[r2SCAN+rVV10] Rb3U2NpS6 in C2/m, no. 12: average atomic basin volume of rubidium from Bader analysis = 27.6 Å³, average atomic basin volume of uranium from Bader analysis = 21.7 Å³, average atomic basin volume of neptunium from Bader analysis = 21.6 Å³, average atomic basin volume of sulfur from Bader analysis = 32.2 Å³
[DFT-LDA] In3Ga2AlAs6 in P1, no. 1, P_As center (site 1 of 3), 1 in 18 (remark: doubtful: it includes the strain energy of another functional's geometry): substitution energy E_sub = -0.06 eV
[r2SCAN+rVV10] C16H12ClNO2S in Cc, no. 9: formation energy = -0.10 eV atom⁻¹
[r2SCAN meta-GGA] tetragonal SrSnO3 in I4/mcm, no. 140, O 1s photoelectron line, reference: IrO2, in space group 136: EB referred to the valence-band maximum (VBM) = 527.94 eV, core-level binding energy shift = -2.06 eV, initial-state shift = -3.75 eV, final-state part of the XPS binding energy shift = 1.68 eV
[r2SCAN+rVV10] FrTl2IF2 in P21/m, no. 11: number of 2p electrons per fluorine atom in filled states = 5.7, occupied F 2p band centre relative to the VBM = -2.80 eV
[r2SCAN meta-GGA] In(SeO4)F in C2/m, no. 12: Vzz(F) = 8.28 ×10²¹ V/m², electric field gradient asymmetry η at the fluorine nucleus = 0.84
[r2SCAN+rVV10] Rb2Mg(H2P2O7)2·2H2O in P-1, no. 2: formation energy = -2.02 eV atom⁻¹
[r2SCAN meta-GGA] Sc4GeSe3 in Cmmm, no. 65: formation energy = -1.66 eV atom⁻¹
[r2SCAN+rVV10] TlPb2Cl5 in P21/c, no. 14: root-mean-square displacement of thallium atoms along a at 298 K = 0.170 Å, r.m.s. amplitude of vibration of thallium parallel to the b axis at 298 K = 0.175 Å, √⟨u_c²⟩ of Tl at 298 K = 0.193 Å, root-mean-square displacement of lead atoms along a at 298 K = 0.135 Å, r.m.s. amplitude of vibration of lead parallel to the b axis at 298 K = 0.140 Å, √⟨u_c²⟩ of Pb at 298 K = 0.140 Å
[r2SCAN meta-GGA] Cs2LiLa(BO3)2 in Pbcm, no. 57: max. phonon frequency = 1350 1/cm, frequency of the highest longitudinal optical (LO) mode at the Γ point = 1350 1/cm, average phonon frequency ⟨ω⟩ = 425 1/cm, ΘD from the first moment of the phonon DOS = 815 K, widest phononic band gap = 270 1/cm, zero-point energy = 79.0 meV/atom
[a dielectric-dependent hybrid+SOC] BaSnO3–SrHfO3 heterointerface, strained to BaSnO3 (001) (remark: this method failed a lab check: barrier for electrons): band offset CBM(second layer) − CBM(first layer) = 3.383 eV
[r2SCAN+rVV10] C18H9BO3 in C2/c, no. 15: shortest C–H distance = 1.08 Å, minimum C–C interatomic distance = 1.39 Å, shortest C–O distance = 1.39 Å, shortest C–B distance = 1.46 Å